Calculated properties

formula & space group & method & result \\
\hline
intermetallic AgCu2Al5 & Cm & PET-OMat-S (machine-learned potential) & unit-cell volume (Z = 2) 242.0 Å³ \\
C2H3AgClN & P21/m & PBEsol+D3 & unit cell volume 192.0 Å³; number of atoms in the cell 16 \\
Zr4SnPN2 & P-6m2 & PBEsol & unit cell volume (8 atoms) 126.9 Å³ \\
Cd4SSe2Te & I-42m & HISS+SOC & unit cell volume 463.7 Å³; number of formula units Z 2 \\
Ti6Ga2N (titanium gallium nitride) & P-3m1 & r2SCAN & unit cell volume 133.1 Å³; number of atoms in the cell 9 \\
SrCaTe2 (strontium calcium telluride) & P4/mmm & PBEsol+D3 & volume of the unit cell 132.8 Å³; number of formula units Z 1 \\
AlNO4 & Cm & r2SCAN+rVV10 & volume of the unit cell (132 atoms) 1502 Å³ \\
LiTaB3 (lithium tantalum boride) & R-3m & r2SCAN & unit cell volume (hexagonal axes) 310.5 Å³; number of formula units Z 6 \\
La4C & P-31m & r2SCAN & unit-cell volume 488.2 Å³; number of formula units Z 3 \\
Ni2PtO4 (nickel platinum oxide) & Imma & r2SCAN+U & unit cell volume 307.4 Å³; number of formula units Z 4 \\
intermetallic GdHg6In & P63/mmc & r2SCAN & volume of the unit cell 401.6 Å³; number of formula units Z 2 \\
RbNaMoF6 (rubidium sodium molybdenum fluoride) & P312 & PBEsol & cell volume 167.9 Å³; number of atoms in the cell 9; volume per atom 18.66 Å³ \\